We ran r²SCAN on Ce(AsO₄)Br [C2/m] and found that its electrons per atom (filled shells, Ce 5d) is 1.4, its band centre from the valence band top (filled shells, Ce 5d) is -3.99 eV, its electrons per atom (filled shells, Ce 4f) is 0.9, its band centre from the valence band top (filled shells, Ce 4f) is -2.12 eV, its electrons per atom (filled shells, As 4s) is 0.5 and its band centre from the valence band top (filled shells, As 4s) is -9.15 eV.